Calculated properties

Task: estimate the r2SCAN+U result for Fe8O9 (space group P-1).
Answer: closest Fe–O contact distance 1.97 angstrom

Q: What does r2SCAN give for Ca2Cu2US5 (space group C2/m)?
A: The closest Cu–S contact distance is 2.32 angstrom, the closest U–S contact distance is 2.70 angstrom and the closest Ca–S contact distance is 2.84 angstrom.

Task: estimate the r2SCAN+rVV10 result for Tl2PbPuBr8 (space group P2/m).
Answer: closest Pu–Br contact distance 2.72 angstrom, closest Pb–Br contact distance 2.97 angstrom and closest Tl–Br contact distance 3.11 angstrom

Task: estimate the r2SCAN+rVV10 result for TlAlSe2 (space group C2/c).
Answer: closest Al–Se contact distance 2.38 angstrom and closest Tl–Se contact distance 3.31 angstrom

Q: What does r2SCAN give for La5Co2B6 (space group R-3m)?
A: The dNN(B–B) is 1.81 angstrom, the closest Co–B contact distance is 2.12 angstrom, the closest La–B contact distance is 2.78 angstrom and the closest La–Co contact distance is 3.22 angstrom.

Q: What does r2SCAN give for La2CuInS5 (space group Cmc21)?
A: The closest Cu–S contact distance is 2.28 angstrom, the closest In–S contact distance is 2.57 angstrom and the closest La–S contact distance is 2.88 angstrom.

Q: What does r2SCAN give for CaFe2O4-type strontium yttrium oxide?
A: The closest Y–O contact distance is 2.21 angstrom and the closest Sr–O contact distance is 2.61 angstrom.

Task: estimate the r2SCAN result for YSn (space group Cmcm).
Answer: dNN(Sn–Sn) 2.97 angstrom and closest Y–Sn contact distance 3.11 angstrom

Task: estimate the r2SCAN result for NiPdZn6 (space group P4/mmm).
Answer: closest Ni–Zn contact distance 2.60 angstrom, dNN(Zn–Zn) 2.60 angstrom and closest Pd–Zn contact distance 2.66 angstrom

Q: What does r2SCAN give for TlNpVO6 (space group C2)?
A: The closest V–O contact distance is 1.70 angstrom, the closest Np–O contact distance is 1.78 angstrom and the closest Tl–O contact distance is 2.84 angstrom.

Q: What does r2SCAN give for K2Cl3F6 (space group P-1)?
A: The closest Cl–F contact distance is 1.81 angstrom and the closest K–F contact distance is 2.67 angstrom.

Task: estimate the r2SCAN+rVV10 result for Rb2OsBr6 (space group I4/mmm).
Answer: closest Os–Br contact distance 2.46 angstrom and closest Rb–Br contact distance 3.62 angstrom

Q: What does r2SCAN give for Sc4Sb2O (space group I4/mmm)?
A: The closest Sc–O contact distance is 2.10 angstrom and the closest Sc–Sb contact distance is 2.92 angstrom.

Task: estimate the r2SCAN result for V12Co3Ni (space group Pmmm).
Answer: dNN(V–V) 2.30 angstrom, closest V–Co contact distance 2.57 angstrom and closest V–Ni contact distance 2.59 angstrom

Q: What does r2SCAN give for HfNb2Mn (space group Immm)?
A: The closest Nb–Mn contact distance is 2.69 angstrom and the closest Hf–Mn contact distance is 2.76 angstrom.

Q: What does r2SCAN give for CrRuAs (space group P-62m)?
A: The closest Ru–As contact distance is 2.43 angstrom and the closest Cr–As contact distance is 2.60 angstrom.

Task: estimate the r2SCAN result for Li4InRh3O8 (space group R-3m).
Answer: closest Rh–O contact distance 2.07 angstrom, closest Li–O contact distance 2.12 angstrom and closest In–O contact distance 2.16 angstrom

Task: estimate the r2SCAN result for ScHfNiRu (space group F-43m).
Answer: closest Hf–Ni contact distance 2.76 angstrom, closest Sc–Ni contact distance 2.76 angstrom and closest Sc–Ru contact distance 2.76 angstrom

Task: estimate the r2SCAN result for KErMo2O8 (space group Pbcn).
Answer: closest Mo–O contact distance 1.72 angstrom, closest Er–O contact distance 2.26 angstrom and closest K–O contact distance 2.71 angstrom

Task: estimate the r2SCAN result for Ni2Pd6Ag (space group P-6m2).
Answer: closest Ni–Pd contact distance 2.55 angstrom, dNN(Pd–Pd) 2.65 angstrom and dNN(Ag–Ag) 2.75 angstrom

Task: estimate the r2SCAN result for LaCoCuP2 (space group I-4m2).
Answer: closest Co–P contact distance 2.31 angstrom, closest Cu–P contact distance 2.31 angstrom and closest La–P contact distance 3.13 angstrom

Task: estimate the r2SCAN+U+rVV10 result for Rb3GaCr2Cl9 (space group P-3m1).
Answer: closest Cr–Cl contact distance 2.45 angstrom, closest Ga–Cl contact distance 2.56 angstrom and closest Rb–Cl contact distance 3.52 angstrom

Task: estimate the r2SCAN result for CaBiO2Br (space group P21/m).
Answer: closest Bi–O contact distance 2.09 angstrom, closest Ca–O contact distance 2.30 angstrom and closest Ca–Br contact distance 3.00 angstrom

Task: estimate the r2SCAN result for Cu5AlP (space group P4/mmm).
Answer: closest Cu–P contact distance 2.33 angstrom, closest Cu–Al contact distance 2.57 angstrom and dNN(Cu–Cu) 2.57 angstrom